ZnBeTe2 in Pmn21 was studied in r2SCAN+rVV10, where its elastic stiffness constant C44 equals 27.0 GPa, its elastic stiffness constant C55 equals 25.4 GPa and its elastic stiffness constant C66 equals 32.4 GPa.

Within r2SCAN+rVV10 with HSE06 band edges, a NbRh3 (100) [Pm-3m] contact on Cu2ZnSnS4 (100) [I-4] (remark: this method failed a lab check: a barrier's change between two metals on one substrate) is found to have an n-type Schottky barrier height of 0.56 eV and a p-type Schottky barrier height of 0.77 eV.

Hole carriers in Y2Se3 in Fddd was studied in HSE06 + spin-orbit coupling, where its thermoelectric power (TEP) at 900 K with doping of 1e+18 per cubic centimetre equals 633 uV/K, its thermoelectric power (TEP) at 900 K with doping of 1e+19 per cubic centimetre equals 435 uV/K, its thermoelectric power (TEP) at 900 K with doping of 1e+20 per cubic centimetre equals 242 uV/K and its thermoelectric power (TEP) at 900 K with doping of 1e+21 per cubic centimetre equals 85 uV/K.

hexagonal MoTe2 (+1.5% shear, axes [1-100] and [0001]) was studied in rVV10, where its lowest zone-centre optic mode frequency (negative when imaginary) equals 21.79 cm⁻¹.

Within HSE06, Li2InRhO4 in P2/m (remark: without LO-TO splitting) is found to have a highest-frequency Γ mode without LO–TO splitting of 548 cm⁻¹.

Within r2SCAN+rVV10, CsCeCuS3 in Cmcm (at 600 K) is found to have a median free path ℓ of the phonons that carry heat of 7.2 nm, a median speed of heat-carrying phonons of 1.8 km/s and a median phonon lifetime (heat-carrying modes) of 4.9 ps.

Within r2SCAN+rVV10, Mn(SCN)2 in C2/m is found to have a crystallographic density D_x of 2.33 g/cm3, an E_compound − E_competing phases of 268 meV per atom and a cohesion energy of 5.03 eV atom⁻¹.

Ba2PdZn6Ga in R-3m was studied in r²SCAN, where its Ga 4s orbital occupancy per atom equals 1.6, its band center ε_4s − E_F of occupied Ga states equals -6.35 eV, its Ga 4p orbital occupancy per atom equals 3.6 and its band center ε_4p − E_F of occupied Ga states equals -2.57 eV.

MgNi3C in Pm-3m was studied in r²SCAN, where its ΔH_f equals -0.11 eV atom⁻¹.

Within r2SCAN+rVV10, RaAgAmS3 in C2/m is found to have an absolute local spin moment on Am including SOC of 5.68 μB and a total spin magnetization with SOC of 5.85 μB per formula unit.

Hf2Ti3Ir in P63/mmc was studied in r²SCAN, where its ⟨V_Bader⟩(Hf) equals 18.7 Å³, its ⟨V_Bader⟩(Ti) equals 14.1 Å³ and its ⟨V_Bader⟩(Ir) equals 28.5 Å³.

Within r2SCAN+rVV10, TlUH2Cl8 in P-1 is found to have an electron effective mass m_n* (density of states) of 9.6 m₀, an effective density of states for electrons at T = 300 K of 7.4e+20 cm^-3, an energy separation to the next conduction band of the same spin of 0.00 eV, an energy of the opposite-spin conduction band minimum above the CBM of 0.25 eV, a m_dh* of 23 m₀ and a 300 K effective density of valence-band states N_V of 2.7e+21 cm^-3.

Within r2SCAN+rVV10, Rb3P11 in Pbcn is found to have a VB1–VB2 splitting of 0.00 eV.

Ba3As2 in P-3m1 was studied in LDA, where its atomic volume equals 35.1 Å3/atom.

Sc11Rh4Al9 in Cmmm was studied in r²SCAN, where its lightness (L*) equals 78, its a* coordinate in CIELAB color space equals 1, its b* value equals 0.00 and its chroma (C*_ab) equals 1.

Y3MgZn in Cmcm was studied in r²SCAN, where its Drude plasma energy ħΩ_p equals 1.68 eV, its Fermi-surface rms average of v_F equals 1.74 ×10⁵ m/s, its electrical resistivity times electron MFP equals 32.8 ×10⁻¹⁶ Ω m², its lowest free-carrier plasma energy equals 1.58 eV, its largest principal value of ω_p equals 1.76 eV and its resistivity scaling figure of merit ρλ for the best axis equals 29.2 ×10⁻¹⁶ Ω m².